DFT results

1. RuCo2Ni (space group Cm): PET-OMat-S (machine-learned potential) volume of the conventional unit cell 92.96 Å³, number of atoms in the cell 8
2. TiNb4Ge3 (space group I4/mcm): DFT-r2SCAN conventional cell volume 524.8 Å³, number of formula units Z 4
3. Ba3Au4Ga2 (space group C2/m): DFT-r2SCAN volume of the unit cell (Z = 2) 509.9 Å³
4. MgPb4Se2Te3 (space group R3m): OFR2 volume of the unit cell (hexagonal axes) 1172 Å³, number of formula units Z 3
5. TaMo2AlB8 (space group P6/mmm): PET-OMAD-S (machine-learned potential) cell volume V (12 atoms) 104.2 Å³
6. Nb12Si11B (space group Amm2): DFT-PBEsol unit cell volume (48 atoms) 710.9 Å³
7. La2Ni2GeP (space group P-6m2): HISS volume of the conventional unit cell 120.3 Å³, number of formula units Z 1
8. ScSe (space group P-3m1): PBE+D3(BJ) volume of the unit cell (12 atoms) 260.5 Å³, volume per atom 21.71 Å³
9. V2WS4Te2 (space group P3m1): rev-vdW-DF2 volume of the unit cell (9 atoms) 181.3 Å³
10. TaV2WO8 (space group Cmm2): DFT-r2SCAN (remark: not the ground state; doubtful) unit cell volume 262.8 Å³, number of formula units Z 2, volume per atom 10.95 Å³
11. CoCuSi2 (space group Pmc21): PET-OMat-S (machine-learned potential) (remark: doubtful: it relaxed to a cell whose proportions differ from the given one's by over 8%) cell volume V 100.5 Å³, number of atoms in the cell 8
12. W4Mo (space group R-3m): rev-vdW-DF2 conventional cell volume (hexagonal axes) 238.1 Å³, number of formula units Z 3, volume per atom 15.87 Å³